| compound | symmetry | theory | result |
|---|---|---|---|
| Hf<sub>3</sub>S<sub>2</sub>Se<sub>2</sub>Te<sub>2</sub> | C2, #5 | rVV10 | cell volume V (18 atoms) 493.4 Å³; volume per atom 27.41 Å³ |
| lutetium tantalate | P2/c, #13 | r2SCAN+D3(BJ)-ATM | cell volume V 141.7 Å³; number of formula units Z 2 |
| SnGeS3 | P21/c | rev-vdW-DF2 | cell volume V 486.4 Å³; number of atoms in the cell 20 |
| La6Si2AsI3 | C2/m | r2SCAN+rVV10 | cell volume V (24 atoms) 781.9 Å³ |
| Li2SeO4 | R-3 | DFT-r2SCAN | cell volume V (hexagonal axes, Z = 18) 1570 Å³; volume per atom 12.46 Å³ |
| In<sub>2</sub>GeTe<sub>4</sub> | I-4, #82 | r2SCAN+rVV10 | cell volume V 506.0 Å³; number of formula units Z 2 |
| ordered Hf<sub>0.25</sub>Ti<sub>0.75</sub>C | Cmce, #64 | DFT-PBEsol | cell volume V (32 atoms) 357.8 Å³; volume per atom 11.18 Å³ |
| CaLuFeO<sub>4</sub> | P4/nmm, #129 | r2SCAN+U | cell volume V (Z = 2) 169.0 Å³; volume per atom 12.07 Å³ |
| Y<sub>5</sub>CSe<sub>4</sub> | I4/mmm, #139 | DFT-r2SCAN | cell volume V 453.6 Å³; number of atoms in the cell 20 |
| Y<sub>2</sub>RhPd | I4/mmm, #139 | DFT-HSE06 | cell volume V 165.2 Å³; number of formula units Z 2 |
| CuAu2AsSe4 | I-42m | DFT-r2SCAN | cell volume V (Z = 2) 386.6 Å³ |
| FeCoPBr | Pmm2, #25 | r2SCAN+rVV10 | cell volume V (4 atoms) 68.82 Å³ |
| WTeMo<sub>2</sub>O<sub>12</sub> | P4, #75 | DFT-PBEsol | cell volume V (16 atoms) 211.4 Å³; volume per atom 13.21 Å³ |
| Tl<sub>2</sub>HgSnSe<sub>4</sub> | I-42m, #121 | r2SCAN+rVV10 | cell volume V (16 atoms) 446.9 Å³ |
| PbZrN<sub>2</sub> | P4/nmm, #129 | DFT-r2SCAN | cell volume V 131.6 Å³; number of atoms in the cell 8; volume per atom 16.45 Å³ |
| InNi<sub>2</sub>Al | P4/mmm, #123 | SevenNet-l3i5 (machine-learned potential) | cell volume V 55.92 Å³; number of formula units Z 1; volume per atom 13.98 Å³ |
| Nb<sub>2</sub>FeB<sub>2</sub> | P4/mbm, #127 | DFT-r2SCAN | cell volume V (10 atoms) 114.3 Å³ |
| ScHfN | P3m1, #156 | PET-OMAD-S (machine-learned potential) | cell volume V 45.73 Å³; number of atoms in the cell 3 |
| TaMnIrNi | Pmmm | r2SCAN+rVV10 | cell volume V (Z = 1) 54.39 Å³; volume per atom 13.60 Å³ |
| TiFe<sub>5</sub> | F-43m, #216 | DFT-PBE | cell volume V (Z = 4) 298.6 Å³; volume per atom 12.44 Å³ |
| GeIn<sub>2</sub>S<sub>2</sub>Te<sub>2</sub> | Imm2, #44 | PET-OMat-S (machine-learned potential) | cell volume V 378.0 Å³; number of atoms in the cell 14; volume per atom 27.00 Å³ |
| Mg<sub>4</sub>CdHgTe<sub>6</sub> | P1, #1 | DFT-r2SCAN | cell volume V 410.9 Å³; number of formula units Z 1 |
| Sn<sub>12</sub>Ta<sub>5</sub>Se<sub>22</sub> | P1, #1 | r2SCAN+rVV10 | cell volume V 969.2 Å³; number of atoms in the cell 39; volume per atom 24.85 Å³ |
| Rh<sub>2</sub>PdSb | I4/mmm, #139 | PET-MAD-S 1.6 (machine-learned potential) | cell volume V (Z = 2) 123.5 Å³ |
| zinc-blende SiGe | - | DFT (LDA) | cell volume V 168.8 Å³; number of formula units Z 4; volume per atom 21.10 Å³ |
| Pb<sub>2</sub>SnTiO<sub>6</sub> | P2<sub>1</sub>/c, #14 | MACE-MPA-0 (machine-learned potential) | cell volume V 263.6 Å³; number of formula units Z 2 |
| Ga4N2PAs | R3m | HISS | cell volume V (hexagonal axes, Z = 3) 379.8 Å³ |
| Hf<sub>2</sub>ZrN | Cmmm, #65 | DFT-r2SCAN | cell volume V (Z = 2) 141.2 Å³ |
| In<sub>2</sub>B<sub>5</sub>N<sub>6</sub>P | R3m, #160 | HSE12s | cell volume V (hexagonal axes, Z = 3) 381.1 Å³ |
| Zn<sub>5</sub>S<sub>3</sub>Se<sub>2</sub> | R3m, #160 | Stillinger-Weber (force field) | cell volume V (hexagonal axes) 630.5 Å³; number of formula units Z 3 |
| Hg2MnF6 | I4/m | r2SCAN+U | cell volume V (18 atoms) 381.4 Å³; volume per atom 21.19 Å³ |
| CsSnS<sub>3</sub> | P-1, #2 | r2SCAN+rVV10 | cell volume V 301.9 Å³; number of formula units Z 2 |